Within r2SCAN meta-GGA, Al$_{5}$CuCoLa (space group No. 44) is found to have an average La Bader charge of 1.44 e, an average Co Bader charge of -3.92 e, an average Cu Bader charge of -2.91 e and an average Al Bader charge of 1.08 e.
Sn$_{3}$AuP$_{2}$ (space group No. 139) was studied in r2SCAN meta-GGA, where its average Au Bader charge equals -0.80 e, its average Sn Bader charge equals 0.87 e and its average P Bader charge equals -0.91 e.
Within r2SCAN meta-GGA, D019 PtCo$_{3}$ is found to have an average Co Bader charge of 0.30 e and an average Pt Bader charge of -0.91 e.
TlGaCl4 (space group P21/m) was studied in r2SCAN+rVV10, where its average Tl Bader charge equals 0.80 e, its average Ga Bader charge equals 1.65 e and its average Cl Bader charge equals -0.61 e.
AuLa$_{3}$O (space group No. 62) was studied in r2SCAN+rVV10, where its average La Bader charge equals 1.19 e, its average Au Bader charge equals -2.13 e and its average O Bader charge equals -1.45 e.
YMg3Ag4 (space group P4/mmm) was studied in r2SCAN meta-GGA, where its average Y Bader charge equals 1.65 e, its average Mg Bader charge equals 1.52 e and its average Ag Bader charge equals -1.55 e.
Within r2SCAN+rVV10, AuAgCs$_{2}$Cl$_{6}$ (space group No. 225) is found to have an average Cs Bader charge of 0.87 e, an average Ag Bader charge of 0.76 e, an average Au Bader charge of 0.76 e and an average Cl Bader charge of -0.55 e.
Sn$_{2}$In$_{3}$PdBa$_{3}$ (space group No. 189) was studied in r2SCAN meta-GGA, where its average Ba Bader charge equals 1.18 e, its average Pd Bader charge equals -0.92 e, its average In Bader charge equals -0.15 e and its average Sn Bader charge equals -1.09 e.
PaFr$_{5}$O$_{5}$ (space group No. 12) was studied in r2SCAN+rVV10, where its average Fr Bader charge equals 0.79 e, its average Pa Bader charge equals 2.81 e and its average O Bader charge equals -1.36 e.
Within r2SCAN meta-GGA, NbLa$_{3}$O$_{7}$ (space group No. 63) is found to have an average La Bader charge of 2.16 e, an average Nb Bader charge of 2.86 e and an average O Bader charge of -1.33 e.
C15H14O6 (space group P21) was studied in r2SCAN+rVV10, where its average C Bader charge equals 0.37 e, its average H Bader charge equals 0.08 e and its average O Bader charge equals -1.11 e.
Within r2SCAN meta-GGA, ReHfSi$_{2}$ (space group No. 55) is found to have an average Hf Bader charge of 1.62 e, an average Re Bader charge of -0.93 e and an average Si Bader charge of -0.34 e.
Ca$_{4}$Li$_{3}$CsBr$_{12}$ (space group No. 204) was studied in r2SCAN+rVV10, where its average Cs Bader charge equals 0.84 e, its average Li Bader charge equals 0.92 e, its average Ca Bader charge equals 1.56 e and its average Br Bader charge equals -0.82 e.
CdHgRb$_{2}$Br$_{6}$ (space group No. 12) was studied in r2SCAN+rVV10, where its average Rb Bader charge equals 0.87 e, its average Hg Bader charge equals 0.77 e, its average Cd Bader charge equals 1.08 e and its average Br Bader charge equals -0.60 e.
Fe$_{2}$GdBaO$_{5}$ (space group No. 51) was studied in r2SCAN+U, where its average Ba Bader charge equals 1.56 e, its average Gd Bader charge equals 2.16 e, its average Fe Bader charge equals 1.58 e and its average O Bader charge equals -1.38 e.
Ce4O4I3Br (space group P4mm) was studied in r2SCAN+rVV10, where its average Ce Bader charge equals 2.04 e, its average O Bader charge equals -1.33 e, its average I Bader charge equals -0.69 e and its average Br Bader charge equals -0.75 e.